First-principles data

[HSE] Ba2V2O7 (space group P-1, triclinic): bulk modulus calculated with the HSE06 hybrid functional = 42 GPa, elastic shear modulus μ at the HSE06 level = 19 GPa, elastic modulus E at the HSE06 level = 50 GPa
[HSE] 2H-BaNiO3: bulk modulus calculated with the HSE06 hybrid functional = 96.7 GPa, elastic shear modulus μ at the HSE06 level = 25 GPa, elastic modulus E at the HSE06 level = 69 GPa